First-principles data

Calculations on NiRbPO4 (Pna21) with PBE+U yield a unit cell volume (Z = 4) of 446.0 Å³.

With HSE06+D3, we obtain for UTeO6 (P21/c) a unit-cell volume (32 atoms) of 500.8 Å³ and a volume per atom of 15.65 Å³.

Calculations on Ag2Sc (I4/mmm) with optB86b-vdW yield a unit-cell volume (Z = 2) of 110.1 Å³ and a volume per atom of 18.36 Å³.

Calculations on Al2Hf5C3 (R-3m) with r²SCAN+rVV10 yield a volume of the conventional unit cell (hexagonal axes) of 470.1 Å³ and a number of atoms in the cell of 30.